Crystal, Space group, System, Method, Result
Ga4BiSb3, P-43m, "wavelength: 231, thickness: 10", r2SCAN+rVV10, solar absorption efficiency of a flat surface 56 %; luminous transmittance in daylight (10 nm film) 29 %; width of the spectral range with hyperbolic behavior 0.00 eV; difference in %R between polarizations (λ = 231 nm) 0 points
PdAuO₂, C2/m, "wavelength: 633, thickness: 10", r2SCAN, solar absorption efficiency of a flat surface 61 %; luminous transmittance in daylight (10 nm film) 47 %; width of the spectral range with hyperbolic behavior 0.00 eV; difference in %R between polarizations (λ = 633 nm) 7 points; ⟨σ_abs⟩/V over the 400–700 nm band for a small sphere in H₂O 13.4 μm² per μm³; ⟨σ_abs⟩/V over the 700–1350 nm band for a small sphere in H₂O 8.1 μm² per μm³